Lu$_2$OS$_2$ (P2$_1$/c) (at 7.5 gigapascals) was studied in r²SCAN, where its volume equals 17.1 Å³/atom.
Within r²SCAN, recoil-free γ-ray resonance absorption by osmium-189 in terbium osmium silicide Tb$_2$Os$_3$Si$_5$ (P4/mnc) is found to have a mean isomer shift against a source of ¹⁸⁹Ir of 0.28 mm/s.
Electrons in Zr3Pd4Bi2Sb2 (I-42m) was studied in HSE06 + spin-orbit coupling, where its highest power factor over relaxation time (with a coefficient of at least 100 microvolt per K, 300 K) equals 2.5 ×10¹⁰ W/(m K² s) and its highest power factor over relaxation time (with a coefficient of at least 100 microvolt per K, 600 K) equals 36 ×10¹⁰ W/(m K² s).
BaPdSb2 (Cmcm) was studied in r²SCAN, where its phonon-limited resistivity at 300 K equals 36.0 μΩ cm.